DFT results

compound & space group & case & lab value & functional & remark & result \\
\hline
Ti$_3$Ir$_2$Ga$_3$ & P$\bar{6}$2m & - & - & PET-OMAD-S (machine-learned potential) & - & lowest zone-center optical phonon frequency (negative if imaginary) 98.13 cm⁻¹ \\
NiAl$_4$Sn & P4/mmm & - & - & PET-OMat-S (machine-learned potential) & - & lowest zone-center optical phonon frequency (negative if imaginary) 85.83 cm⁻¹ \\
SrPtO3 & Cmcm & - & - & DFT-r2SCAN & - & lowest zone-center optical phonon frequency (negative if imaginary) 107.0 cm⁻¹; mean phonon thermal conductivity κ$_{ph}$ at a temperature of 300 K 28.41 W m⁻¹ K⁻¹; directionally averaged lattice thermal conductivity at room temperature without isotope scattering 28.84 W m⁻¹ K⁻¹ \\
Ni$_3$Si & Pm$\bar{3}$m & sheared by +2.25% between the [110] and [001] axes & - & GFN1-xTB (tight binding) & - & lowest zone-center optical phonon frequency (negative if imaginary) -63.25 cm⁻¹ \\
YNaSSe & Cmm2 & in the unit cell of YAgSSe & - & DFT-PBEsol & - & lowest zone-center optical phonon frequency (negative if imaginary) -71.58 cm⁻¹ \\
In$_3$AlP$_3$Sb & Pmm2 & - & - & DFT-HSE06 & - & lowest zone-center optical phonon frequency (negative if imaginary) 64.08 cm⁻¹ \\
Ga4GeO4 & I-4 & - & - & SevenNet-l3i5 (machine-learned potential) & - & lowest zone-center optical phonon frequency (negative if imaginary) 92.88 cm⁻¹ \\
wurtzite MgO & P6$_3$mc & - & MgO (Fm-3m): electronic permittivity = 2.95 (square of refractive index), refractive index = 1.7 (infrared material) & DFT-PBEsol & - & lowest zone-center optical phonon frequency (negative if imaginary) 190.6 cm⁻¹; average ε$_∞$ 3.064; static refractive index n(0) averaged over directions 1.750; extraordinary minus ordinary refractive index 0.031 \\
YZr$_4$O$_9$ & P1 & - & - & DFT-PBEsol & - & lowest zone-center optical phonon frequency (negative if imaginary) 95.14 cm⁻¹ \\
LaAuSO$_2$ & P2$_1$ & biaxially strained by -1.2% in the (001) plane & - & DFT-r2SCAN & - & lowest zone-center optical phonon frequency (negative if imaginary) 45.27 cm⁻¹ \\
ordered Rb$_{0.5}$K$_{0.5}$O & C2/c & uniaxially strained by +2.25% along [001] & - & DFT-r2SCAN & - & lowest zone-center optical phonon frequency (negative if imaginary) 67.31 cm⁻¹ \\
In$_2$PBi & I$\bar{4}$2d & - & - & PET-OMAD-S (machine-learned potential) & - & lowest zone-center optical phonon frequency (negative if imaginary) 29.76 cm⁻¹ \\
Ba$_4$As$_2$HBr & R$\bar{3}$m & biaxially strained by +3% in the (0001) plane & - & r2SCAN+D4 & - & lowest zone-center optical phonon frequency (negative if imaginary) 38.80 cm⁻¹; average ε$_∞$ 5.900; static refractive index n(0) averaged over directions 2.429 \\
CaCuO2 & P4/mmm & - & - & DFT-HSE06 & - & lowest zone-center optical phonon frequency (negative if imaginary) 162.5 cm⁻¹ \\
Au$_2$Al$_2$SeS$_3$ & C2 & - & - & MACE-MPA-0 (machine-learned potential) & - & lowest zone-center optical phonon frequency (negative if imaginary) -37.99 cm⁻¹ \\
NaBrCl2 & R-3m & - & - & HISS & doubtful: it relaxed to a cell whose proportions differ from the given one's by over 8% & lowest zone-center optical phonon frequency (negative if imaginary) -83.83 cm⁻¹ \\
MoNiAl$_2$ & Fm$\bar{3}$m & - & - & MACE-MPA-0 (machine-learned potential) & - & lowest zone-center optical phonon frequency (negative if imaginary) 154.4 cm⁻¹ \\
Cu2In2S3Te & C2 & +2.4% shear strain between [100] and [010] & - & DFT-r2SCAN & - & lowest zone-center optical phonon frequency (negative if imaginary) 65.08 cm⁻¹ \\
Ba$_2$YO$_4$ & I4/mmm & - & - & DFT-PBEsol & - & lowest zone-center optical phonon frequency (negative if imaginary) 28.91 cm⁻¹ \\
Ca$_4$Bi$_6$O$_{13}$ & Amm2 & P = 10 GPa & - & MACE-MPA-0+D3(BJ) (machine-learned potential) & - & lowest zone-center optical phonon frequency (negative if imaginary) 59.81 cm⁻¹ \\
Rb$_3$CuI$_2$ & Immm & biaxially strained by +1% in the (001) plane & - & SG4 & - & lowest zone-center optical phonon frequency (negative if imaginary) 34.45 cm⁻¹ \\
Sc4PbAsTe2 & P2/m & - & - & PET-OMat-S (machine-learned potential) & - & lowest zone-center optical phonon frequency (negative if imaginary) 61.45 cm⁻¹ \\
tetrataenite (NiFe) & - & sheared by +3.6% between the [001] and [100] axes & - & DFT-r2SCAN & - & lowest zone-center optical phonon frequency (negative if imaginary) 208.5 cm⁻¹ \\
TaMnTe$_4$ & P2/m & - & - & rVV10 & - & lowest zone-center optical phonon frequency (negative if imaginary) 44.34 cm⁻¹ \\